Calculated properties

MgGeN2 (Cm), Co on Mg's site, site 2a at 0 0 0, in equilibrium with the phases into which the crystal would decompose by r2SCAN with HSE06 band edges (remark: further charges may be stable) → defect formation energy at the valence band maximum (q = +2) 0.85 eV, defect formation energy at the valence band maximum (q = +1) 0.66 eV, defect formation energy at the valence band maximum (q = 0) 1.62 eV, defect formation energy at the valence band maximum (q = -1) 5.06 eV
Ta<sub>3</sub>Nb<sub>8</sub>(0 0 1) surface (C2/m), 6.2 Å film by hybrid DFT (HSE06) (remark: doubtful: it includes the strain energy of another functional's geometry) → surface energy γ 2.75 J m-2
Ti<sub>2</sub>VMo<sub>6</sub> (C2/m) by DFT (r2SCAN) (remark: metallic, and in good metals electrons carry most of the heat) → B/G 2.93, longitudinal speed of sound 6.06 km s⁻¹, transverse sound velocity 2.94 km s⁻¹, Debye sound velocity v<sub>D</sub> 3.30 km s⁻¹, θ<sub>D</sub> 395 K, minimum lattice thermal conductivity 1.1 W/mK
Ge<sub>2</sub>S<sub>3</sub> (C2/m) by DFT (LDA) → DOS within ~0.2 eV of E<sub>F</sub> 0.364 states/eV per atom, Voigt–Reuss–Hill shear modulus 23.09 GPa, E<sub>Hill</sub> 59.89 GPa, polycrystalline Poisson's ratio ν (Hill average) 0.296; vs experimental value: Ge2S3 (amorphous): shear modulus 10.46 GPa (glass, listed for glass transition range), Poisson's ratio 0.244 (glass)
NaMoIn<sub>2</sub>F<sub>6</sub> (I4/mmm) by hybrid DFT (HSE06) → calculated energy gap 2.66 eV
La<sub>6</sub>GeTe<sub>3</sub>S<sub>2</sub> (C2/m), +1.2% uniaxial strain along [010] by DFT (PBEsol) → DOS within ~0.4 eV of E<sub>F</sub> 0.482 states/eV per atom, E<sub>strained</sub> − E<sub>unstrained</sub> 0.889 meV/atom, uniaxial stress σ (positive in tension) 0.774 GPa
Rb<sub>2</sub>Mg<sub>2</sub>S<sub>3</sub> (C2/m) by r2SCAN+rVV10 → shear modulus 15.6 GPa, modulus of elasticity in tension 40.3 GPa, transverse contraction ratio 0.29, ρ 2.76 g/cc, bulk modulus B 31.4 GPa, universal elastic anisotropy (A<sub>U</sub>) 0.84
Pd6PtZn2 (P42/mnm) by DFT (r2SCAN) → net μ<sub>spin</sub> (SOC) 0.58 μB per formula unit
Mn2CrAl (P4/mmm) by DFT (r2SCAN) → NN Mn–Cr separation 2.63 Å, NN Mn–Al separation 2.67 Å
FePd<sub>4</sub>Ni<sub>4</sub> (I4/mmm), +1.5% biaxial strain in the (110) plane by PBEsol+DMFT → largest persistent d-electron local moment in the paramagnet 2.931 Bohr magnetons, highest instantaneous on-site magnetic moment of the d electrons 3.046 Bohr magnetons
GaAl<sub>2</sub>Te<sub>3</sub> (C2/m), at 300 K by r2SCAN+rVV10 → median speed of heat-carrying phonons along the lowest-κ direction 0.67 km s⁻¹, median phonon lifetime (heat-carrying modes, minimum-κ direction) 41 ps
RbNiPu<sub>2</sub>Se<sub>4</sub> (Cmcm) by r2SCAN+rVV10 → Fermi-level DOS including spin-orbit effects 0.41 per eV per atom
In2CoSn (P63/mmc) by PBEsol+SOC → magnetic moment 0.16 Bohr magnetons per atom
CaNiZn (Imma) by DFT (r2SCAN) → mean Ca Bader volume 13.5 Å³, mean Ni Bader volume 19.1 Å³, mean Zn Bader volume 18.8 Å³
C<sub>9</sub>H<sub>9</sub>Br<sub>2</sub>CuN<sub>2</sub> (C2/m) by r2SCAN with spin–orbit coupling (remark: The undoped crystal's own electrons and holes change the coefficient by 10 μV/K or more up to 10¹⁹ per cm³ at 300 K, up to 10²¹ at 600 K and up to 10²¹ at 900 K, and the second set's often at heavier doping and lower temperature too. Those values, of which some even have their sign reversed, hang on the gap, and on giving electrons and holes the same relaxation time. r2SCAN usually makes a gap too narrow. HSE06 gives these bands a gap of 1.19 eV; The holes are so heavy that they may hop rather than move in bands, which the calculation assumes) → intrinsic S at T = 300 K (DOS scattering model) -486 μV K⁻¹, intrinsic S at T = 600 K (DOS scattering model) -286 μV K⁻¹, intrinsic S at T = 900 K (DOS scattering model) -234 μV K⁻¹
AuZn<sub>2</sub> (Pnma), start: r²SCAN by G0W0 from r2SCAN → G0W0 quasiparticle lifetime of electrons 2 eV above the Fermi level 21.9 fs, electron λ<sub>inel</sub> (2 eV, G₀W₀) 20.0 nm, G0W0 hole lifetime at 2 eV 12.7 fs, inelastic scattering length of holes at 2 eV in the G0W0 approximation 12.8 nm, electron λ<sub>inel</sub> (5 eV, G₀W₀) 4.3 nm
Sc<sub>6</sub>Bi<sub>5</sub>Te (C2/m) by r2SCAN+rVV10 → Fermi-level DOS including spin-orbit effects 0.29 per eV per atom
CdTe(110) on top of BaS(100), coincidence cell 2 by r2SCAN+rVV10 → ideal work of separation (W<sub>sep</sub>) 0.400 J m-2, minimum interfacial distance 2.58 Å, interface dipole 1.39 eV
RbMgMoF<sub>6</sub> (Imma) by r2SCAN+U → effective mass of electrons 1.00 m₀
amorphous B<sub>0.45</sub>Si<sub>0.32</sub>Zr<sub>0.23</sub>O<sub>x</sub>N<sub>y</sub> (N/(N+O) = 0.2) by r2SCAN+rVV10 (remark: a learned potential made the glass) → harmonic specific heat at 500 K 0.838 J g⁻¹ K⁻¹, harmonic specific heat at 600 K 0.896 J g⁻¹ K⁻¹
Ag5InF8 (C2/m), holes by r2SCAN with spin–orbit coupling (remark: The undoped crystal's own electrons and holes change the coefficient by 10 μV/K or more up to 10¹⁸ per cm³ at 600 K and up to 10²⁰ at 900 K, and the second set's often at heavier doping and lower temperature too. Those values, of which some even have their sign reversed, hang on the gap, and on giving electrons and holes the same relaxation time. r2SCAN usually makes a gap too narrow. HSE06 gives these bands a gap of 2.23 eV; The holes are so heavy that they may hop rather than move in bands, which the calculation assumes) → Seebeck coefficient α for a doping density of 1e+18/cm³ at 900 K -451 μV K⁻¹, Seebeck coefficient α for a doping density of 1e+19/cm³ at 900 K -278 μV K⁻¹, Seebeck coefficient α for a doping density of 1e+20/cm³ at 900 K 425 μV K⁻¹, Seebeck coefficient α for a doping density of 1e+21/cm³ at 900 K 268 μV K⁻¹
P42/mnm MgF2(100) on P41212 TeO2(101) by r2SCAN+rVV10 → ideal work of separation (W<sub>sep</sub>) 0.434 J m-2, minimum interfacial distance 2.09 Å, interface dipole 0.855 eV
TiPt<sub>6</sub>Pd (P4/mmm), +2% biaxial strain in the (001) plane, other dimensions held by DFT (r2SCAN) → lowest zone-centre optic mode frequency (negative when imaginary) 81.45 cm^-1
NaZnCrO<sub>4</sub> (I-4) by r2SCAN+U → energy above the convex hull 121 meV/atom, ρ 3.21 g/cc
rock-salt BaO (Fm-3m) by DFT (PBE) → TO phonon frequency at Γ 71.2 cm^-1; vs experimental value: zone-centre TO phonon 132 cm⁻¹ (cubic)
BaSr<sub>2</sub>CrF<sub>8</sub> (P-1) by hybrid DFT (HSE06) → calculated direct band gap 4.92 eV
LiAg<sub>3</sub>Np<sub>2</sub>S<sub>6</sub> (C2/m) by DFT (r2SCAN) → mean Li Bader volume 4.0 Å³, mean Ag Bader volume 18.9 Å³, mean Np Bader volume 19.0 Å³, mean S Bader volume 25.4 Å³
GaP (F-43m), Ge migration by the interstitial mechanism, zinc-blende, charge 0 by DFT (r2SCAN) → 3D migration barrier 0.90 eV
HgMg3S4 (P-4m2) by DFT (PBEsol) → calculated minimum direct band gap 1.772 eV
DyHo<sub>2</sub>YN<sub>4</sub> (P2/m) by DFT (r2SCAN) → electron effective mass along [010] 0.19 m₀, electron effective mass along [10−1] 0.20 m₀, electron effective mass along [101] 0.20 m₀
BeTe(110) on top of GaP(110) by r2SCAN+rVV10 → ideal work of adhesion 1.63 J m-2, minimum distance across the interface 2.13 Å, interface dipole -0.17 eV
beta-cristobalite SiO<sub>2</sub> (I-42d) by DFT (r2SCAN) (remark: doubtful: two programs disagree under PBEsol) → directionally averaged hole effective mass (harmonic mean) 3.235 m₀